Simulation summary

monoclinic AlPO4 (#4) / PET-OMat-S (machine-learned potential) / unit cell volume 194.5 Å³ / number of atoms in the cell 12
orthorhombic Mg5Sb (#65) / MACE-MPA-0 (machine-learned potential) / unit cell volume 279.1 Å³ / number of atoms in the cell 12
tetragonal Ga3N2Sb (#119) / GGA-PBEsol / unit cell volume 194.4 Å³ / number of formula units Z 2 / volume per atom 16.20 Å³
ZrSn2S5Se (P3m1) / MACE-MPA-0+D3(BJ) (machine-learned potential) / unit cell volume 201.6 Å³ / number of formula units Z 1